Q: What does DFT (PBEsol) give for Ag₃W in Fm3̄m, no. 225?
A: The cell volume is 259.9 Å³, the number of formula units Z is 4 and the volume per atom is 16.25 Å³.

Task: estimate the DFT (PBEsol) result for AlGa₂InP₃Sb in Cm, no. 8.
Answer: unit cell volume 374.6 Å³ and number of atoms in the cell 16